Simulation summary

## MgRhGa2 (space group P2_1/c, No. 14)
r²SCAN results
E_hull: 0.0 meV per atom
E_coh per atom: 3.78 eV atom⁻¹
DOS at the Fermi level: 0.23 per eV per atom
bare Sommerfeld coefficient: 2.12 mJ/(mol K²)
D_calc: 6.81 g cm⁻³

## Hf4ZnInN2 (space group P-6m2, No. 187)
r²SCAN results
E_hull: 41 meV per atom
E_coh per atom: 5.96 eV atom⁻¹
DOS at the Fermi level: 0.31 per eV per atom
bare Sommerfeld coefficient: 5.92 mJ/(mol K²)
D_calc: 11.88 g cm⁻³
SOC-corrected formation energy: -1.095 eV atom⁻¹

## Ti10Ga3As3 (space group P-62m)
r²SCAN results
E_hull: 2 meV per atom
E_coh per atom: 4.76 eV atom⁻¹
DOS at the Fermi level: 0.55 per eV per atom
bare Sommerfeld coefficient: 20.6 mJ/(mol K²)
D_calc: 5.92 g cm⁻³

## VIrGa, (10-10)-cut slab, with a thickness of about 12 Å, orientation given in the ordered crystal's own axes
PBEsol+DMFT results
electronic heat capacity coefficient: 8.646 mJ/(mol K²)

## TiMoN2 (space group P4/mmm, No. 123)
r²SCAN results
E_hull: 195 meV per atom
E_coh per atom: 6.02 eV atom⁻¹
DOS at the Fermi level: 0.47 per eV per atom
bare Sommerfeld coefficient: 4.44 mJ/(mol K²)
D_calc: 7.23 g cm⁻³

## BaSi(BO3)2 (space group R-3)
r²SCAN results
vib. entropy (50 K): 10 J/(mol K)
vib. entropy (100 K): 36 J/(mol K)
vib. entropy (200 K): 90 J/(mol K)
vib. entropy (298 K): 142 J/(mol K)
vib. entropy (600 K): 267 J/(mol K)
vib. entropy (1000 K): 380 J/(mol K)

## Sc3Au2Ga4 (space group C2/m, No. 12)
r²SCAN results
E_hull: 16 meV per atom
E_coh per atom: 4.11 eV atom⁻¹
DOS at the Fermi level: 0.43 per eV per atom
bare Sommerfeld coefficient: 9.00 mJ/(mol K²)
D_calc: 8.20 g cm⁻³
SOC-corrected formation energy: -0.759 eV atom⁻¹

## AuSn4
r²SCAN results
relative volume of formation: -0.192 %
heat of formation (ΔH_form): -34.60 kJ/mol
energy relative to competing phases: 15.0 kJ/mol
Young's modulus: 40.3 GPa
modulus of hydrostatic compression: 61 GPa
isotropic shear modulus G: 14 GPa

## Y2Co3RuP4 (space group C222)
PBEsol+DMFT results
electronic heat capacity coefficient: 28.02 mJ/(mol K²)

## HfFePtAl (space group F-43m)
r²SCAN results
E_hull: 114 meV per atom
E_coh per atom: 5.80 eV atom⁻¹
DOS at the Fermi level: 0.34 per eV per atom
bare Sommerfeld coefficient: 3.20 mJ/(mol K²)
D_calc: 12.41 g cm⁻³
SOC-corrected formation energy: -0.727 eV atom⁻¹

## FeNi9Pt2 (space group P4/mmm, No. 123)
r²SCAN results
E_hull: 12 meV per atom
E_coh per atom: 4.92 eV atom⁻¹
DOS at the Fermi level: 0.93 per eV per atom
bare Sommerfeld coefficient: 26.4 mJ/(mol K²)
D_calc: 11.68 g cm⁻³
SOC-corrected formation energy: -0.096 eV atom⁻¹

## In10GaSn4 (space group I4/m, No. 87)
r²SCAN results
E_coh per atom: 2.61 eV atom⁻¹
DOS at the Fermi level: 0.26 per eV per atom
bare Sommerfeld coefficient: 9.2 mJ/(mol K²)
D_calc: 6.32 g cm⁻³
SOC-corrected formation energy: 0.048 eV atom⁻¹

## BaCa4Au5 (space group P4/mmm)
r²SCAN results
E_hull: 48 meV per atom
E_coh per atom: 3.54 eV atom⁻¹
DOS at the Fermi level: 0.63 per eV per atom
bare Sommerfeld coefficient: 14.8 mJ/(mol K²)
D_calc: 8.55 g cm⁻³
SOC-corrected formation energy: -0.795 eV atom⁻¹

## ScMgRhPt (space group F-43m, No. 216)
r²SCAN results
E_hull: 0.0 meV per atom
E_coh per atom: 5.22 eV atom⁻¹
DOS at the Fermi level: 0.42 per eV per atom
bare Sommerfeld coefficient: 3.96 mJ/(mol K²)
D_calc: 9.53 g cm⁻³
SOC-corrected formation energy: -0.997 eV atom⁻¹

## CuAl2O4 (copper aluminate) (space group Cm, No. 8)
r²SCAN results
E_hull: 68 meV per atom
E_coh per atom: 5.72 eV atom⁻¹
DOS at the Fermi level: 0.18 per eV per atom
bare Sommerfeld coefficient: 2.94 mJ/(mol K²)
D_calc: 4.59 g cm⁻³
observed: CuAl2O4 (Fd-3m): density = 4532 kg/m³ (293 K)

## HfRhSn (space group P-62c, No. 190)
r²SCAN results
E_hull: 0.0 meV per atom
E_coh per atom: 5.79 eV atom⁻¹
DOS at the Fermi level: 0.38 per eV per atom
bare Sommerfeld coefficient: 2.70 mJ/(mol K²)
D_calc: 11.88 g cm⁻³
SOC-corrected formation energy: -0.772 eV atom⁻¹